calcium palladium silicide Ca$_{2}$Pd$_{3}$Si [R$\bar{3}$m]
functional: PET-OMat-S (machine-learned potential)
formation energy: -0.80 eV per atom

CuNa$_{4}$RbO$_{2}$Se [P4/mmm], lattice parameters set to KNa$_{4}$CuO$_{2}$Se values
functional: HSE12
calculated band gap: 3.06 eV

Ge$_{4}$Sb$_{2}$S$_{7}$ [R$\bar{3}$m], -3% uniaxial strain parallel to [1$\bar{1}$00]
functional: r²SCAN+rVV10
lattice constant a: 3.755 Å
lattice constant c: 65.84 Å
density: 4.615 g/cm³
mean distance to the nearest neighbour: 2.633 Å
shortest distance from Ge to its first shell of neighbours: 2.634 Å
longest distance from Ge to its first shell of neighbours: 2.701 Å

ZrOSe [P2$_{1}$3], T = 600 K
functional: r²SCAN
lattice thermal conductivity: 4.0 W/(m K)
isotopically pure lattice thermal conductivity: 4.1 W/(m K)
lattice thermal conductivity in 100 nm grains: 3.0 W/(m K)
lattice thermal diffusivity: 1.7 mm²/s
isochoric heat capacity: 2.39 MJ/(m³ K)
heat capacity weighted anharmonic linewidth percent of frequency: 1.6

Ca2MnGaO5 [Pnma]
functional: r²SCAN+U
elastic constant (C44): 69.7 GPa
elastic constant (C55): 61.7 GPa
elastic constant (C66): 68.4 GPa

L21 Co$_{2}$MnAs
functional: the study of a magnetic slab (r²SCAN)
rise of the most magnetic element's moment at the face: 0.37 μB

Ga2AlN3 [C2221]
functional: PBEsol
formation energy: -0.87 eV per atom

zirconium vanadium phosphide ZrV$_{2}$P [Cmcm]
functional: r²SCAN
net magnetic moment: 0.00 μB per atom

rubidium titanium phosphide Rb$_{2}$TiP$_{2}$ [Ibam], T = 600 K
functional: r²SCAN+rVV10
cubic forces at classical thermal displacements percent of harmonic: 29
four phonon percent of heat carrying phonons scattering: 21
tunnelling percent of conductivity: 17

NiTlTeO$_{6}$ [P4$_{2}$nm]
functional: HSE06
calculated least direct gap: 1.24 eV
calculated band gap with spin-orbit coupling: 1.17 eV

rutile TiO$_{2}$ [P4$_{2}$/mnm]
functional: r²SCAN
density: 4.25 g/cm³
energy above competing phases: 14 meV/atom
cohesive energy: 6.76 eV/atom
measured: density 4.2 g/cm³ (rutile), cohesive energy 6.5805 eV per atom (rutile, 0 K)

CrZnTeO$_{6}$ [P$\bar{3}$1c]
functional: r²SCAN
mean phonon frequency (Zn): 136 cm-1
mean phonon frequency (Cr): 341 cm-1
mean phonon frequency (Te): 243 cm-1
mean phonon frequency (O): 475 cm-1